Computed values

AgIrO4 (P-1)
functional: r2SCAN meta-GGA
elastic constant (C11): 115 GPa
elastic constant (C12): 92.7 GPa
elastic constant (C13): 69.8 GPa
elastic constant (C22): 248 GPa
elastic constant (C23): 83.3 GPa
elastic constant (C33): 127 GPa

BaAgAu2 (R-3m)
functional: r2SCAN meta-GGA
wavelength (dip in reflectance): 460 nm
reflectance (dip in reflectance): 39 %

monoclinic MoTe2(001) on top of orthorhombic AlGaN2(100) [wurtzite (11-20)], fit 3
functional: r2SCAN+rVV10
shortest distance across: 3.00 Å
interface dipole: -0.351 eV

Hf2IrAu (P4/mmm)
functional: r2SCAN meta-GGA
unscreened plasma energy of free electrons: 5.53 eV
least unscreened plasma energy over polarisations: 2.81 eV
lowest plasmon: 12.13 eV
plasmonic quality −ε1/ε2 at 633 nm: 0.91
sunlight absorbed by an opaque piece: 35 %
daylight through a 10 nm film: 47 %

Ca5Ir3O12 (P-62m)
functional: r2SCAN meta-GGA
shear modulus: 72 GPa
Young's modulus: 183 GPa

K6Pb2O5 (P-1), (203) surface, ending in PbO over K12Pb2O8, from the bulk band edges
functional: r2SCAN meta-GGA
surface ionization energy: 3.26 eV

MgHg2SSe2 (Cmc21)
functional: DFT (PBEsol)
remark: without LO-TO splitting
top optical phonon: 347 cm⁻¹

PtCuAl4 (P4/mmm)
functional: r2SCAN meta-GGA
reflectance (450 nm): 29 %
reflectance (550 nm): 68 %
reflectance (633 nm): 83 %
reflectance (650 nm): 84 %